Crystal; Symmetry; System; Method; 3D migration barrier [eV]
monoclinic FFeO₄S; #15; interstitial fluorine (Fᵢ) diffusion, ion charge: -1, path: the easiest that leads in all three directions; r2SCAN+U on a learned potential's paths; 0.43
TiMoAl6; P4/mmm; Al migration by the interstitial mechanism, path: the easiest that leads in all three directions; r2SCAN on a learned potential's paths; 1.55
monoclinic LaO₃V; #14; interstitial oxygen (Oᵢ) diffusion, ion charge: -2, path: the easiest that leads in all three directions; r2SCAN+U on a learned potential's paths; 0.89
G-La₂O₇Si₂; #14; lanthanum vacancy hopping, ion charge: 3, path: the easiest that leads in all three directions; r2SCAN on a learned potential's paths; 2.71